- tetragonal Ag2BaF4 (I41/a): DFT-r2SCAN shear modulus 9 GPa, Young's modulus of elasticity 26 GPa
- orthorhombic Rb6Fr2Te3Se (Fmm2): PET-MAD-S 1.6 (machine-learned potential) volume 51.8 Å³/atom
- BaCu2InSe4 (I-42m): r2SCAN+rVV10 average atomic basin volume of barium from Bader analysis 25.6 Å³, average atomic basin volume of copper from Bader analysis 17.2 Å³, average atomic basin volume of indium from Bader analysis 19.2 Å³, average atomic basin volume of selenium from Bader analysis 30.0 Å³
- trigonal IrInPdO6 (P-31c): DFT-r2SCAN slope of ln(magnetic moment) vs. ln(volume) 0.36, K 167 GPa
- monoclinic TaS3 (P21/m), evaluated at temperature T = 600 K: r2SCAN+rVV10 median MFP of heat-carrying phonons 49 nm, median group speed of heat-conducting phonon modes 2.6 km s⁻¹, median lifetime of heat-carrying phonons 17 ps
- La3BeInS7 (P63): DFT-r2SCAN bulk/shear modulus ratio 1.79, longitudinal acoustic velocity 4.57 km s⁻¹, speed of sound (transverse waves) 2.59 km s⁻¹, vm 2.88 km s⁻¹, Debye characteristic temperature 300 K, minimum lattice thermal conductivity 0.66 W/m·K
- ZnMnAl4Se8 (P-4), at 600 K: r2SCAN+rVV10 lattice component of thermal conductivity (κl) 3.2 W/m·K, isotopically pure lattice thermal conductivity 3.2 W/m·K, lattice thermal conductivity κL for 100 nm grains 2.1 W/m·K, lattice thermal diffusivity (D_lat) 1.9 mm²/s, volumetric heat capacity at constant volume 1.67 MJ/(m³ K), anharmonic phonon linewidth as a percentage of phonon frequency (weighted by heat capacity) 1.9
- Bi2In4S9(001)/AlAs(110) junction: r2SCAN+rVV10 work of separation W_sep 1.24 J/m^2, shortest interfacial contact distance 2.26 Å, interfacial dipole shift -0.0392 eV
- 4H-SiC/La0.6P0.4O1.16N0.5 interface: r2SCAN with hybrid band edges (remark: a learned potential made the glass; this method failed a lab check: barrier for electrons) CBO (La0.6P0.4O1.16N0.5 − 4H-SiC) 1.33 eV
- hexagonal Cr4GeAsN2 (P-6m2): DFT-r2SCAN bulk modulus B 158 GPa
- rhombohedral Pd6Ba2SiB (R-3m): DFT-r2SCAN unscreened Drude plasma frequency ħω_p 2.73 eV, minimum unscreened plasma energy over polarizations 2.18 eV, energy of the lowest plasmon mode 11.36 eV, total solar absorptance of an opaque surface 47 %, visible light transmittance of a 10 nm film 30 %, hyperbolic spectral bandwidth Δ(ħω) 0.00 eV
- trigonal BiSrCsBr6 (P312), ε_biax = +1.6% in the (11-20) plane, all other strains zero: DFT-HSE06 theoretical Eg (direct) 4.528 eV
- Sc2Sn3N4 (P-3m1): rSCAN heat of formation -0.71 eV atom⁻¹
- rhombohedral TiSe2 (R-3m), 2D form, thickness of 2 layers: r2SCAN+D3(BJ) cleaving energy 0.40 J/m^2
- tetragonal Cr3YBa2O8 (P4/mmm): r2SCAN+U CIELAB lightness L* 50, CIELAB a* (+ red, − green) -5, color parameter b* 0.00, CIELAB chroma C* 5
- tetragonal In4PdMg5 (P4/mmm): DFT-r2SCAN volume 21.2 Å³/atom
- SrTe(100)/CuGaSe2(110) junction: r2SCAN+rVV10 work of separation W_sep 0.382 J/m^2, shortest interfacial contact distance 2.68 Å, interfacial dipole shift -1.21 eV
- monoclinic NiAg2TlF8 (P2/m): DFT-HSE06 size of the largest magnetic moment inside any nickel atomic sphere 1.74 Bohr magnetons, size of the largest magnetic moment inside any silver atomic sphere 0.34 Bohr magnetons
- orthorhombic Ir3Rh3Zr2 (Pmmm): DFT-r2SCAN shear modulus 144 GPa, Young's modulus of elasticity 363 GPa, transverse contraction ratio 0.27, crystallographic density Dx 14.5 g/cc, K 259 GPa, AU 0.43
- rhombohedral Hg7S2Te5 (R3m), pressure: 1.5 GPa: Stillinger-Weber (force field) volume 30.0 Å³/atom
- tetragonal WHf2Zr (P4/mmm): DFT-PBEsol lowest zone-centre optic mode frequency (negative when imaginary) 86.43 cm^-1
- orthorhombic Tl4RbBr2Cl3 (Immm): r2SCAN+rVV10 shifted to the HSE06 gap direct absorption edge (α = 1 μm⁻¹) 3.35 eV, theoretical offset of the absorption onset above the band gap 0.04 eV, direct absorption edge (α = 10 μm⁻¹) 3.95 eV, optical absorption coefficient for vertical transitions at a wavelength of 589 nm 0.00 per μm, ideal PCE at 0.5 μm absorber thickness (direct transitions only) 2.0 %
- 2H-CuYO2, fluorine replacing oxygen (F(O)), in the growth limit that most favours this defect: r2SCAN with HSE06 band edges defect formation enthalpy with the Fermi energy at midgap 2.32 eV
- tetragonal Mg3Si2 (201) (P4/mbm): DFT-r2SCAN (remark: on (201), next to Mg and Si) DFT-r2SCAN energy of side-by-side H2 dissociation products -0.39 eV